Simulation summary

Q: What does r2SCAN with spin–orbit coupling give for n-type conduction in tetragonal BaSrTe₄ (P4/nbm) (remark: The undoped crystal's own electrons and holes change the coefficient by 10 μV/K or more up to 10¹⁸ per cm³ at 600 K and up to 10¹⁹ at 900 K, and the second set's often at heavier doping and lower temperature too. Those values hang on the gap, and on giving electrons and holes the same relaxation time. r2SCAN usually makes a gap too narrow. HSE06 gives these bands a gap of 0.94 eV)?
A: The Seebeck coefficient α for a doping density of 1e+18/cm³ at 600 K is -588 μV K⁻¹, the Seebeck coefficient α for a doping density of 1e+19/cm³ at 600 K is -509 μV K⁻¹, the Seebeck coefficient α for a doping density of 1e+20/cm³ at 600 K is -316 μV K⁻¹ and the Seebeck coefficient α for a doping density of 1e+21/cm³ at 600 K is -147 μV K⁻¹.

Q: What does r2SCAN with spin–orbit coupling give for free holes in rhombohedral Sc₃IrO₆ (R3̄) (remark: The holes are so heavy that they may hop rather than move in bands, which the calculation assumes)?
A: The Seebeck coefficient α for a doping density of 1e+18/cm³ at 600 K is 827 μV K⁻¹, the Seebeck coefficient α for a doping density of 1e+19/cm³ at 600 K is 629 μV K⁻¹, the Seebeck coefficient α for a doping density of 1e+20/cm³ at 600 K is 430 μV K⁻¹ and the Seebeck coefficient α for a doping density of 1e+21/cm³ at 600 K is 228 μV K⁻¹.

Q: What does DFT-HSE06 give for n-type conduction in hexagonal DyCuSn (P6₃mc)?
A: The Seebeck coefficient α for a doping density of 1e+18/cm³ at 600 K is -19 μV K⁻¹, the Seebeck coefficient α for a doping density of 1e+19/cm³ at 600 K is -19 μV K⁻¹, the Seebeck coefficient α for a doping density of 1e+20/cm³ at 600 K is -20 μV K⁻¹ and the Seebeck coefficient α for a doping density of 1e+21/cm³ at 600 K is -22 μV K⁻¹.

Task: estimate the HSE06 with spin–orbit coupling result for free holes in orthorhombic Pd₂Sb (Cmc2₁).
Answer: Seebeck coefficient α for a doping density of 1e+18/cm³ at 600 K -2 μV K⁻¹, Seebeck coefficient α for a doping density of 1e+19/cm³ at 600 K -2 μV K⁻¹, Seebeck coefficient α for a doping density of 1e+20/cm³ at 600 K -2 μV K⁻¹ and Seebeck coefficient α for a doping density of 1e+21/cm³ at 600 K 5 μV K⁻¹

Task: estimate the r2SCAN with spin–orbit coupling result for n-type conduction in hexagonal ThRh₂ (P6₃/mmc) (remark: The undoped crystal's own electrons and holes change the coefficient by 10 μV/K or more up to 10²¹ per cm³ at 300 K, up to 10²¹ at 600 K and up to 10²¹ at 900 K, and the second set's often at heavier doping and lower temperature too. Those values hang on the overlap, and on giving electrons and holes the same relaxation time. HSE06 gives these bands no gap).
Answer: Seebeck coefficient α for a doping density of 1e+18/cm³ at 600 K -5 μV K⁻¹, Seebeck coefficient α for a doping density of 1e+19/cm³ at 600 K -5 μV K⁻¹, Seebeck coefficient α for a doping density of 1e+20/cm³ at 600 K -6 μV K⁻¹ and Seebeck coefficient α for a doping density of 1e+21/cm³ at 600 K -18 μV K⁻¹

Q: What does HSE06 with spin–orbit coupling give for electrons in Sc2Te3 (P21/m)?
A: The Seebeck coefficient α for a doping density of 1e+18/cm³ at 600 K is -517 μV K⁻¹, the Seebeck coefficient α for a doping density of 1e+19/cm³ at 600 K is -464 μV K⁻¹, the Seebeck coefficient α for a doping density of 1e+20/cm³ at 600 K is -272 μV K⁻¹ and the Seebeck coefficient α for a doping density of 1e+21/cm³ at 600 K is -95 μV K⁻¹.

Q: What does r2SCAN with spin–orbit coupling give for free holes in double perovskite Ba₂SmSbO₆?
A: The Seebeck coefficient α for a doping density of 1e+18/cm³ at 600 K is 826 μV K⁻¹, the Seebeck coefficient α for a doping density of 1e+19/cm³ at 600 K is 628 μV K⁻¹, the Seebeck coefficient α for a doping density of 1e+20/cm³ at 600 K is 429 μV K⁻¹ and the Seebeck coefficient α for a doping density of 1e+21/cm³ at 600 K is 232 μV K⁻¹.

Q: What does r2SCAN with spin–orbit coupling give for holes in Zn2P2S6 (C2/m)?
A: The Seebeck coefficient α for a doping density of 1e+18/cm³ at 600 K is 661 μV K⁻¹, the Seebeck coefficient α for a doping density of 1e+19/cm³ at 600 K is 463 μV K⁻¹, the Seebeck coefficient α for a doping density of 1e+20/cm³ at 600 K is 269 μV K⁻¹ and the Seebeck coefficient α for a doping density of 1e+21/cm³ at 600 K is 96 μV K⁻¹.

Task: estimate the HSE06 with spin–orbit coupling result for n-type conduction in monoclinic TlCu₃Se₂ (C2/m).
Answer: Seebeck coefficient α for a doping density of 1e+18/cm³ at 600 K -534 μV K⁻¹, Seebeck coefficient α for a doping density of 1e+19/cm³ at 600 K -365 μV K⁻¹, Seebeck coefficient α for a doping density of 1e+20/cm³ at 600 K -192 μV K⁻¹ and Seebeck coefficient α for a doping density of 1e+21/cm³ at 600 K -67 μV K⁻¹

Task: estimate the HSE06 with spin–orbit coupling result for n-type conduction in tetragonal LaIrGe₃ (I4mm).
Answer: Seebeck coefficient α for a doping density of 1e+18/cm³ at 600 K 2 μV K⁻¹, Seebeck coefficient α for a doping density of 1e+19/cm³ at 600 K 2 μV K⁻¹, Seebeck coefficient α for a doping density of 1e+20/cm³ at 600 K 2 μV K⁻¹ and Seebeck coefficient α for a doping density of 1e+21/cm³ at 600 K 1 μV K⁻¹

Q: What does r2SCAN with spin–orbit coupling give for free holes in triclinic C₁₀H₁₂CdN₄O₄ (P1̄) (remark: The holes are so heavy that they may hop rather than move in bands, which the calculation assumes)?
A: The Seebeck coefficient α for a doping density of 1e+18/cm³ at 600 K is 850 μV K⁻¹, the Seebeck coefficient α for a doping density of 1e+19/cm³ at 600 K is 652 μV K⁻¹, the Seebeck coefficient α for a doping density of 1e+20/cm³ at 600 K is 454 μV K⁻¹ and the Seebeck coefficient α for a doping density of 1e+21/cm³ at 600 K is 266 μV K⁻¹.

Q: What does r2SCAN with spin–orbit coupling give for n-type conduction in cubic Cs₂LiY(BH₄)₆ (Fm3̄)?
A: The Seebeck coefficient α for a doping density of 1e+18/cm³ at 600 K is -757 μV K⁻¹, the Seebeck coefficient α for a doping density of 1e+19/cm³ at 600 K is -558 μV K⁻¹, the Seebeck coefficient α for a doping density of 1e+20/cm³ at 600 K is -360 μV K⁻¹ and the Seebeck coefficient α for a doping density of 1e+21/cm³ at 600 K is -165 μV K⁻¹.

Task: estimate the r2SCAN with spin–orbit coupling result for n-type conduction in monoclinic Ag₂Ga₂TeSe₃ (C2).
Answer: Seebeck coefficient α for a doping density of 1e+18/cm³ at 600 K -294 μV K⁻¹, Seebeck coefficient α for a doping density of 1e+19/cm³ at 600 K -126 μV K⁻¹ and Seebeck coefficient α for a doping density of 1e+20/cm³ at 600 K -42 μV K⁻¹

Task: estimate the r2SCAN with spin–orbit coupling result for holes in CuGeIrS4 (Imma) (remark: The undoped crystal's own electrons and holes change the coefficient by 10 μV/K or more up to 10¹⁹ per cm³ at 900 K, and the second set's often at heavier doping and lower temperature too. Those values, of which some even have their sign reversed, hang on the gap, and on giving electrons and holes the same relaxation time. r2SCAN usually makes a gap too narrow. HSE06 gives these bands a gap of 1.37 eV).
Answer: Seebeck coefficient α for a doping density of 1e+18/cm³ at 600 K 679 μV K⁻¹, Seebeck coefficient α for a doping density of 1e+19/cm³ at 600 K 489 μV K⁻¹, Seebeck coefficient α for a doping density of 1e+20/cm³ at 600 K 297 μV K⁻¹ and Seebeck coefficient α for a doping density of 1e+21/cm³ at 600 K 138 μV K⁻¹

Task: estimate the r2SCAN with spin–orbit coupling result for free holes in orthorhombic silicon disulfide (Ibam).
Answer: Seebeck coefficient α for a doping density of 1e+18/cm³ at 600 K 716 μV K⁻¹, Seebeck coefficient α for a doping density of 1e+19/cm³ at 600 K 517 μV K⁻¹, Seebeck coefficient α for a doping density of 1e+20/cm³ at 600 K 320 μV K⁻¹ and Seebeck coefficient α for a doping density of 1e+21/cm³ at 600 K 130 μV K⁻¹

Q: What does r2SCAN with spin–orbit coupling give for free holes in monazite-type strontium chromate (remark: The holes are so heavy that they may hop rather than move in bands, which the calculation assumes)?
A: The Seebeck coefficient α for a doping density of 1e+18/cm³ at 600 K is 802 μV K⁻¹, the Seebeck coefficient α for a doping density of 1e+19/cm³ at 600 K is 603 μV K⁻¹, the Seebeck coefficient α for a doping density of 1e+20/cm³ at 600 K is 405 μV K⁻¹ and the Seebeck coefficient α for a doping density of 1e+21/cm³ at 600 K is 210 μV K⁻¹.

Task: estimate the r2SCAN with spin–orbit coupling result for n-type conduction in orthorhombic Zn(AsF₆)F (Imma).
Answer: Seebeck coefficient α for a doping density of 1e+18/cm³ at 600 K -540 μV K⁻¹, Seebeck coefficient α for a doping density of 1e+19/cm³ at 600 K -344 μV K⁻¹, Seebeck coefficient α for a doping density of 1e+20/cm³ at 600 K -160 μV K⁻¹ and Seebeck coefficient α for a doping density of 1e+21/cm³ at 600 K -46 μV K⁻¹

Q: What does r2SCAN with spin–orbit coupling give for free holes in orthorhombic Ca₃BiAs (Pmmn) (remark: The undoped crystal's own electrons and holes change the coefficient by 10 μV/K or more up to 10¹⁹ per cm³ at 900 K, and the second set's often at heavier doping and lower temperature too. Those values, of which some even have their sign reversed, hang on the gap, and on giving electrons and holes the same relaxation time. r2SCAN usually makes a gap too narrow. HSE06 gives these bands a gap of 0.90 eV)?
A: The Seebeck coefficient α for a doping density of 1e+18/cm³ at 600 K is 569 μV K⁻¹, the Seebeck coefficient α for a doping density of 1e+19/cm³ at 600 K is 381 μV K⁻¹, the Seebeck coefficient α for a doping density of 1e+20/cm³ at 600 K is 190 μV K⁻¹ and the Seebeck coefficient α for a doping density of 1e+21/cm³ at 600 K is 73 μV K⁻¹.

Q: What does r2SCAN with spin–orbit coupling give for free holes in hexagonal KZn(CO₃)F (P6̄c2)?
A: The Seebeck coefficient α for a doping density of 1e+18/cm³ at 600 K is 792 μV K⁻¹, the Seebeck coefficient α for a doping density of 1e+19/cm³ at 600 K is 593 μV K⁻¹, the Seebeck coefficient α for a doping density of 1e+20/cm³ at 600 K is 396 μV K⁻¹ and the Seebeck coefficient α for a doping density of 1e+21/cm³ at 600 K is 204 μV K⁻¹.

Q: What does r2SCAN with spin–orbit coupling give for electrons in Sc4SeS5 (C2/m) (remark: The undoped crystal's own electrons and holes change the coefficient by 10 μV/K or more up to 10¹⁹ per cm³ at 600 K and up to 10¹⁹ at 900 K, and the second set's often at heavier doping and lower temperature too. Those values hang on the gap, and on giving electrons and holes the same relaxation time. r2SCAN usually makes a gap too narrow. HSE06 gives these bands a gap of 0.95 eV)?
A: The Seebeck coefficient α for a doping density of 1e+18/cm³ at 600 K is -261 μV K⁻¹, the Seebeck coefficient α for a doping density of 1e+19/cm³ at 600 K is -333 μV K⁻¹, the Seebeck coefficient α for a doping density of 1e+20/cm³ at 600 K is -155 μV K⁻¹ and the Seebeck coefficient α for a doping density of 1e+21/cm³ at 600 K is -24 μV K⁻¹.

Task: estimate the HSE06 with spin–orbit coupling result for n-type conduction in orthorhombic sodium tetrafluoroaluminate (NaAlF₄) (Cmcm).
Answer: Seebeck coefficient α for a doping density of 1e+18/cm³ at 600 K -512 μV K⁻¹, Seebeck coefficient α for a doping density of 1e+19/cm³ at 600 K -316 μV K⁻¹ and Seebeck coefficient α for a doping density of 1e+20/cm³ at 600 K -137 μV K⁻¹

Task: estimate the r2SCAN with spin–orbit coupling result for free holes in tetragonal Rh₂TeO₆ (P4₂/mnm) (remark: The undoped crystal's own electrons and holes change the coefficient by 10 μV/K or more up to 10²⁰ per cm³ at 300 K, up to 10²¹ at 600 K and up to 10²¹ at 900 K, and the second set's often at heavier doping and lower temperature too. Those values, of which some even have their sign reversed, hang on the gap, and on giving electrons and holes the same relaxation time. r2SCAN usually makes a gap too narrow. HSE06 gives these bands a gap of 1.50 eV).
Answer: Seebeck coefficient α for a doping density of 1e+18/cm³ at 600 K -155 μV K⁻¹, Seebeck coefficient α for a doping density of 1e+19/cm³ at 600 K -154 μV K⁻¹, Seebeck coefficient α for a doping density of 1e+20/cm³ at 600 K -133 μV K⁻¹ and Seebeck coefficient α for a doping density of 1e+21/cm³ at 600 K 100 μV K⁻¹

Q: What does HSE06 with spin–orbit coupling give for n-type conduction in cubic Ga₇AlAs₈ (F4̄3m)?
A: The Seebeck coefficient α for a doping density of 1e+18/cm³ at 600 K is -281 μV K⁻¹, the Seebeck coefficient α for a doping density of 1e+19/cm³ at 600 K is -149 μV K⁻¹ and the Seebeck coefficient α for a doping density of 1e+20/cm³ at 600 K is -122 μV K⁻¹.

Q: What does HSE06 with spin–orbit coupling give for n-type conduction in cubic SnSiF₆ (Fm3̄m)?
A: The Seebeck coefficient α for a doping density of 1e+18/cm³ at 600 K is -674 μV K⁻¹, the Seebeck coefficient α for a doping density of 1e+19/cm³ at 600 K is -475 μV K⁻¹, the Seebeck coefficient α for a doping density of 1e+20/cm³ at 600 K is -280 μV K⁻¹ and the Seebeck coefficient α for a doping density of 1e+21/cm³ at 600 K is -109 μV K⁻¹.

Task: estimate the HSE06 with spin–orbit coupling result for n-type conduction in orthorhombic Zn₅Te₄S (Imm2).
Answer: Seebeck coefficient α for a doping density of 1e+18/cm³ at 600 K -346 μV K⁻¹, Seebeck coefficient α for a doping density of 1e+19/cm³ at 600 K -165 μV K⁻¹ and Seebeck coefficient α for a doping density of 1e+20/cm³ at 600 K -64 μV K⁻¹

Task: estimate the HSE06 with spin–orbit coupling result for electrons in Ba2MgAsP (Cmc21).
Answer: Seebeck coefficient α for a doping density of 1e+18/cm³ at 600 K -503 μV K⁻¹, Seebeck coefficient α for a doping density of 1e+19/cm³ at 600 K -307 μV K⁻¹, Seebeck coefficient α for a doping density of 1e+20/cm³ at 600 K -137 μV K⁻¹ and Seebeck coefficient α for a doping density of 1e+21/cm³ at 600 K -65 μV K⁻¹

Task: estimate the HSE06 with spin–orbit coupling result for n-type conduction in orthorhombic K₂Ni₃S₄ (Fddd).
Answer: Seebeck coefficient α for a doping density of 1e+18/cm³ at 600 K -732 μV K⁻¹, Seebeck coefficient α for a doping density of 1e+19/cm³ at 600 K -534 μV K⁻¹, Seebeck coefficient α for a doping density of 1e+20/cm³ at 600 K -336 μV K⁻¹ and Seebeck coefficient α for a doping density of 1e+21/cm³ at 600 K -142 μV K⁻¹

Q: What does r2SCAN with spin–orbit coupling give for electrons in BaGa2O4 (P6322)?
A: The Seebeck coefficient α for a doping density of 1e+18/cm³ at 600 K is -462 μV K⁻¹, the Seebeck coefficient α for a doping density of 1e+19/cm³ at 600 K is -267 μV K⁻¹ and the Seebeck coefficient α for a doping density of 1e+20/cm³ at 600 K is -102 μV K⁻¹.

Q: What does HSE06 with spin–orbit coupling give for free holes in α-arsenic telluride?
A: The Seebeck coefficient α for a doping density of 1e+18/cm³ at 600 K is 516 μV K⁻¹, the Seebeck coefficient α for a doping density of 1e+19/cm³ at 600 K is 367 μV K⁻¹, the Seebeck coefficient α for a doping density of 1e+20/cm³ at 600 K is 195 μV K⁻¹ and the Seebeck coefficient α for a doping density of 1e+21/cm³ at 600 K is 82 μV K⁻¹.

Q: What does r2SCAN with spin–orbit coupling give for free holes in orthorhombic AuAlTe₂ (Pccm)?
A: The Seebeck coefficient α for a doping density of 1e+18/cm³ at 600 K is 526 μV K⁻¹, the Seebeck coefficient α for a doping density of 1e+19/cm³ at 600 K is 331 μV K⁻¹, the Seebeck coefficient α for a doping density of 1e+20/cm³ at 600 K is 165 μV K⁻¹ and the Seebeck coefficient α for a doping density of 1e+21/cm³ at 600 K is 70 μV K⁻¹.

Q: What does HSE06 with spin–orbit coupling give for holes in Rb3CuO2 (P21/c) (remark: The holes are so heavy that they may hop rather than move in bands, which the calculation assumes)?
A: The Seebeck coefficient α for a doping density of 1e+18/cm³ at 600 K is 832 μV K⁻¹, the Seebeck coefficient α for a doping density of 1e+19/cm³ at 600 K is 633 μV K⁻¹, the Seebeck coefficient α for a doping density of 1e+20/cm³ at 600 K is 435 μV K⁻¹ and the Seebeck coefficient α for a doping density of 1e+21/cm³ at 600 K is 237 μV K⁻¹.

Task: estimate the r2SCAN with spin–orbit coupling result for free holes in tetragonal Na₅CuO₂S (P4/mmm) (remark: The holes are so heavy that they may hop rather than move in bands, which the calculation assumes).
Answer: Seebeck coefficient α for a doping density of 1e+18/cm³ at 600 K 830 μV K⁻¹, Seebeck coefficient α for a doping density of 1e+19/cm³ at 600 K 632 μV K⁻¹, Seebeck coefficient α for a doping density of 1e+20/cm³ at 600 K 434 μV K⁻¹ and Seebeck coefficient α for a doping density of 1e+21/cm³ at 600 K 240 μV K⁻¹